| formula | space group | method | result | observed |
|---|---|---|---|---|
| ZrNb3C4 | R-3m | DFT-r2SCAN | electron-phonon coupling strength 0.90; relative contribution of the three lowest phonon branches to λ 39 %; T_c 14 K; anisotropic superconducting transition temperature 14 K; T_c^McMillan 15 K; Allen–Dynes T_c 16 K | - |
| La2Rh2Au | Cmmm | PBEsol + spin-orbit coupling | electron-phonon coupling strength 0.77; relative contribution of the three lowest phonon branches to λ 28 %; T_c 3.2 K; anisotropic superconducting transition temperature 4.0 K; T_c^McMillan 3.4 K; Allen–Dynes T_c 3.6 K | - |
| La3Sn7 | Cmmm | DFT-r2SCAN | electron-phonon coupling strength 0.97; relative contribution of the three lowest phonon branches to λ 55 %; T_c 2.1 K; anisotropic superconducting transition temperature 2.3 K; T_c^McMillan 2.4 K; Allen–Dynes T_c 2.6 K | - |
| antiperovskite Fe3RhN | - | DFT-PBEsol | EPC constant λ for minority-spin electrons 0.82; transport EPC parameter in the minority spin channel 0.85 | - |
| Mg2PdIn | P4/mmm | DFT-r2SCAN | electron-phonon coupling strength 0.26; relative contribution of the three lowest phonon branches to λ 48 %; T_c 0.00 K; anisotropic superconducting transition temperature 0.00 K; phonon-enhanced Sommerfeld coefficient 2.9 mJ/(K² mol of formula units); DOS at E_F summed over both spin channels 0.25 per eV per atom | - |
| FeSi-type ZrSb | - | DFT-r2SCAN | electron-phonon coupling strength 0.29; relative contribution of the three lowest phonon branches to λ 18 %; T_c 0.00 K; anisotropic superconducting transition temperature 0.00 K; phonon-enhanced Sommerfeld coefficient 2.7 mJ/(K² mol of formula units); DOS at E_F summed over both spin channels 0.44 per eV per atom | - |
| A15 Mo3Os | - | DFT-r2SCAN | electron-phonon coupling strength 1.49; relative contribution of the three lowest phonon branches to λ 35 %; T_c 17 K; anisotropic superconducting transition temperature 17 K; T_c^McMillan 16 K; Allen–Dynes T_c 18 K | superconducting temperature = 12.7 K (A15, highest reported, composition may deviate from 3:1) |
| Sc2FeRh5B2 | P4/mbm | DFT-PBEsol | EPC constant λ for minority-spin electrons 0.43; transport EPC parameter in the minority spin channel 0.45 | - |